{"formula": "4H-silicon", "xc": "DFT (PBEsol)", "c33 [GPa]": 201.9, "c44 [GPa]": 50.70, "polycrystalline Poisson's ratio ν (Hill average)": 0.233, "empirically predicted hardness HV [GPa]": 9.198, "polycrystalline P-wave velocity [km s⁻¹]": 8.676, "transverse elastic wave velocity in the polycrystal [km s⁻¹]": 5.117, "expt.": "Si (Fd-3m): microindentation hardness 1150 kgf/mm², transverse speed of sound 5.34 km/s; Si (cubic, Fd-3m): longitudinal speed of sound 9 km/s; Si (diamond cubic, Fd-3m): Poisson's ratio 0.28 (300 K, (100) orientation)"}
{"formula": "CaCu2AgAl2", "sg": "Cmmm", "xc": "r2SCAN meta-GGA", "ρλ along the worst axis [×10⁻¹⁶ Ω m²]": 27.3}